Calculated properties

* amorphous 66.7SiO2–19.3Y2O3–14La2O3 (mol%): r2SCAN+rVV10 (remark: a learned potential made the glass; this method failed its lab check; its conductivities tend to be low) 100 K thermal conductivity by the Allen-Feldman (AF) method 0.383 W/mK, 150 K thermal conductivity by the Allen-Feldman (AF) method 0.503 W/mK, 200 K thermal conductivity by the Allen-Feldman (AF) method 0.582 W/mK, 250 K thermal conductivity by the Allen-Feldman (AF) method 0.637 W/mK, 400 K thermal conductivity by the Allen-Feldman (AF) method 0.731 W/mK, 500 K thermal conductivity by the Allen-Feldman (AF) method 0.764 W/mK
* amorphous C60Si40 at 2.815 g/cm³: r2SCAN+rVV10 (remark: a learned potential made the glass; this method failed its lab check; its conductivities tend to be low) 100 K thermal conductivity by the Allen-Feldman (AF) method 0.533 W/mK, 150 K thermal conductivity by the Allen-Feldman (AF) method 0.858 W/mK, 200 K thermal conductivity by the Allen-Feldman (AF) method 1.09 W/mK, 250 K thermal conductivity by the Allen-Feldman (AF) method 1.25 W/mK, 400 K thermal conductivity by the Allen-Feldman (AF) method 1.49 W/mK, 500 K thermal conductivity by the Allen-Feldman (AF) method 1.56 W/mK